- trigonal Pd3P2S8 (space group No. 164): r2SCAN+rVV10 unit cell volume (13 atoms) 297.1 Å³, volume per atom 22.85 Å³
- rhombohedral RbIrSe2 (space group No. 166): PET-OMAD-S (machine-learned potential) volume of the unit cell (hexagonal axes, 12 atoms) 280.1 Å³, volume per atom 23.34 Å³